Compound & Symmetry & Case & Theory & Remark & Result \\
\hline
Pd (001) deposited on Ti-terminated tetragonal perovskite-type PbTiO3 (100) & - & - & r²SCAN+rVV10 with HSE06 band edges & - & Φ_Bn 1.41 eV \\
wurtzite AlN & P63mc & Si–Li defect pair (Si_Al–Li_Al) & DFT-r2SCAN & - & E_b (Li_Al (q = 0) + Si_Al (q = +1) ⇌ (Li_Al–Si_Al) (q = +1), > 0 is attractive) 0.37 eV; E_b (Li_Al (q = -1) + Si_Al (q = +1) ⇌ (Li_Al–Si_Al) (q = 0), > 0 is attractive) 0.80 eV; E_b (Li_Al (q = -2) + Si_Al (q = +1) ⇌ (Li_Al–Si_Al) (q = -1), > 0 is attractive) 1.25 eV \\
Si-I & - & Cl–S defect pair (Cl_i–S_Si) & DFT-HSE06 & - & total magnetisation (charge state +1) 0 Bohr magnetons; total magnetisation (charge state 0) 1 Bohr magnetons \\
CrCl2F & Immm & - & r²SCAN+U+rVV10 shifted to the HSE06 gap & - & static index of refraction (electronic only) 1.90; high-frequency dielectric constant ε_∞ 3.63; refractive index at 589 nm 1.96; static electronic birefringence 0.347; birefringence value (Δn) at λ = 589 nm 0.398; ν_d 23 \\
Sc4InGaN6 & P2/m & - & PET-OMat-S (machine-learned potential) & - & Voigt–Reuss–Hill shear modulus 102.4 GPa; modulus of elasticity (Hill average) 259.9 GPa; Poisson's ratio (Voigt–Reuss–Hill average) 0.270; polycrystalline longitudinal sound velocity 7.760 km/s; shear sound speed (polycrystalline) 4.358 km/s; Debye temperature Θ_D from the average sound velocity 639.4 K \\
MgRuSn4 & I4/mcm & - & r²SCAN with spin–orbit coupling & The undoped crystal's own electrons and holes change the coefficient by 10 μV/K or more up to 10²¹ per cm³ at 300 K, up to 10²¹ at 600 K and up to 10²¹ at 900 K, and the second set's often at heavier doping and lower temperature too. Those values, of which some even have their sign reversed, hang on the overlap, and on giving electrons and holes the same relaxation time. HSE06 gives these bands no gap & intrinsic electrical conductivity divided by the relaxation time at room temperature 120 ×10¹⁸ per Ω m s; intrinsic electrical conductivity divided by the relaxation time at 600 K 140 ×10¹⁸ per Ω m s; intrinsic electrical conductivity divided by the relaxation time at 900 K 150 ×10¹⁸ per Ω m s \\
Zr3CoAl3Sn2 & P-62m & - & DFT-r2SCAN & - & volume per atom 18.9 Å³ per atom \\
Ca6ZrSe8 & Fm-3m & (001)-plane biaxial strain: -1.5% & DFT-HSE06 & - & lowest optical-branch frequency at the BZ center (negative for an imaginary mode) 74.23 1/cm \\